First-principles data

formula & symmetry & method & result \\
\hline
Y$_{2}$MgPt$_{2}$ & #127 & r2SCAN & mean atoms-in-molecules (AIM) basin volume for Y 15.5 Å^3; mean atoms-in-molecules (AIM) basin volume for Mg 11.2 Å^3; mean atoms-in-molecules (AIM) basin volume for Pt 34.1 Å^3 \\
TaV$_{2}$Au$_{2}$ & #139 & r2SCAN & mean atoms-in-molecules (AIM) basin volume for Ta 18.0 Å^3; mean atoms-in-molecules (AIM) basin volume for V 11.8 Å^3; mean atoms-in-molecules (AIM) basin volume for Au 19.8 Å^3 \\
CrGeON & #26 & r2SCAN & mean atoms-in-molecules (AIM) basin volume for Cr 17.2 Å^3; mean atoms-in-molecules (AIM) basin volume for Ge 8.2 Å^3; mean atoms-in-molecules (AIM) basin volume for O 15.1 Å^3; mean atoms-in-molecules (AIM) basin volume for N 13.8 Å^3 \\
Ag$_{5}$PS$_{4}$Br$_{2}$ & #38 & r2SCAN & mean atoms-in-molecules (AIM) basin volume for Ag 20.7 Å^3; mean atoms-in-molecules (AIM) basin volume for P 11.0 Å^3; mean atoms-in-molecules (AIM) basin volume for S 24.0 Å^3; mean atoms-in-molecules (AIM) basin volume for Br 29.9 Å^3 \\